Calculated properties

Within PET-MAD-S 1.6+D3(BJ) (machine-learned potential), Sn₂NBr [Pmn2₁] is found to have a cell volume (8 atoms) of 181.1 Å³.

Zr₃Pd₄P₄ [I4̄2m] was studied in r2SCAN, where its conventional cell volume (Z = 2) equals 381.0 Å³ and its volume per atom equals 17.32 Å³.